Computed values

crystal & symmetry & theory & K0 [GPa] \\
\hline
olivine-type SnMn2Se4 & - & r2SCAN+rVV10 & 52 \\
CuNiSc2 & P4/mmm, #123 & r²SCAN & 105 \\
MgCoRhGe & F-43m & r²SCAN & 148 \\
RhCrBi2O6 & R3, #146 & r2SCAN+U & 144 \\
PdCo2S4 & Imma, #74 & r²SCAN & 99 \\
ZnCdGe2P4 & I-4, #82 & r²SCAN & 79 \\
ScCsSSe & R3m, #160 & DFT-LDA & 53 \\
Ca4GdO10B3 & Cm, #8 & optB88-vdW & 105 \\
Zn11Zr & I4_1/amd, #141 & r²SCAN & 107 \\
PtIrFeTa & Pmmm, #47 & r²SCAN & 262 \\
Zr4GaSe8 & R-3m, #166 & r²SCAN & 23 \\
GaAgSeS & Cc, #9 & r2SCAN+rVV10 & 60 \\
V3HfCo4 & Im-3m, #229 & HSE & 159 \\
AlCa2Ge3 & Pnma, #62 & r²SCAN & 54 \\
Sn2AgCa & P4/nmm, #129 & r²SCAN & 47 \\
FrBr2 & C2/m & PET-MAD-S 1.6 (machine-learned potential) & 15 \\